First-principles data

When CdZnSe2 [P-4m2] (at 300 K) is calculated with r²SCAN+rVV10, the κ$_{L}$ along a is 6.9 W/mK, the phonon thermal conductivity along b is 6.9 W/mK and the phonon thermal conductivity parallel to c is 6.0 W/mK.
When Na$_{2}$SrMgBi$_{2}$ [No. 26] (temp. 300 K) is calculated with r²SCAN+rVV10, the phononic part of the thermal conductivity is 0.85 W/mK, the isotopically pure lattice thermal conductivity is 0.86 W/mK, the phonon thermal conductivity for a grain size of 100 nm is 0.64 W/mK, the lattice thermal diffusivity α$_{L}$ is 0.65 mm²/s, the constant-volume heat capacity is 1.31 MJ/(m³ K) and the heat-capacity-weighted anharmonic linewidth (% of frequency) is 3.2.